DFT results

When BaMgNiF6 [P-31c] is calculated with r2SCAN+U, the Curie–Weiss temperature is -0.55 K. We ran r²SCAN on CaCoLa₂Y [P4/mmm, tetragonal] and found that its average Bader volume of Ca is 22.8 Å³, its average Bader volume of La is 35.8 Å³, its average Bader volume of Y is 37.7 Å³ and its average Bader volume of Co is 31.7 Å³. We ran r²SCAN on KSb2O4H2Te2 [R-3] and found that its O–H nearest-neighbor distance is 0.98 Å, its Sb–O nearest-neighbor distance is 2.00 Å, its K–O nearest-neighbor distance is 2.75 Å and its smallest tellurium–tellurium separation d_min is 2.80 Å. When Ag₇Pd₅Sr [Imm2, orthorhombic] is calculated with r²SCAN, the absorptive part of the interband relative permittivity at 0.5 eV is 86, the absorptive part of the interband relative permittivity at 0.75 eV is 55, the absorptive part of the interband relative permittivity at 1 eV is 32, the absorptive part of the interband relative permittivity at 1.25 eV is 20, the absorptive part of the interband relative permittivity at 1.5 eV is 15 and the absorptive part of the interband relative permittivity at 2 eV is 13.